{"formula": "Li₂PrIrH₈", "sg": "P3̄m1", "xc": "r2SCAN shifted to the HSE06 gap", "index of refraction at 589 nm for light polarized perpendicular to the c-axis": 2.43, "refractive index along the c axis at 589 nm": 2.42}
{"formula": "TiFeP", "sg": "P21/m", "xc": "DFT (r2SCAN)", "average Bader volume of Ti [Å3]": 9.4, "average Bader volume of Fe [Å3]": 11.4, "average Bader volume of P [Å3]": 16.8}
{"formula": "Hf4AlSnC2", "sg": "P-6m2", "xc": "DFT (r2SCAN)", "CIE 1976 lightness": 73, "colour parameter a*": 4, "CIE 1976 b* coordinate": 1, "chroma (C*_ab)": 4}
{"formula": "B₂PAs", "sg": "I4̄2d", "case": "+0.8% biaxial strain in the (100) plane", "xc": "GFN1-xTB (tight binding)", "energy difference ΔE with respect to the unstrained lattice [meV/atom]": 1.616, "mean in-plane normal stress in the tension-positive convention [GPa]": 2.555}
{"formula": "FeBr₂F₂", "sg": "Cmmm", "xc": "hybrid DFT (HSE06)", "computed bandgap energy [eV]": 0.00}
{"formula": "Sc₂CoSn₂", "sg": "C2/m", "xc": "DFT (r2SCAN)", "average Bader volume of Sc [Å3]": 12.5, "average Bader volume of Co [Å3]": 19.2, "average Bader volume of Sn [Å3]": 29.0}
{"formula": "Li₂NiP₂O₇", "sg": "P2₁", "xc": "hybrid DFT (HSE06)", "computed bandgap energy [eV]": 5.88}
{"formula": "TaI₂Br₂", "sg": "Immm", "xc": "r2SCAN+rVV10", "EFG V_zz (Ta) [×10²¹ V/m²]": -7.31, "EFG asymmetry (Ta)": 0.97, "abs(C_Q) for Ta [MHz]": 560, "highest nuclear quadrupole resonance frequency of tantalum [MHz]": 108, "EFG V_zz (Br) [×10²¹ V/m²]": 13.9, "EFG asymmetry (Br)": 0.23}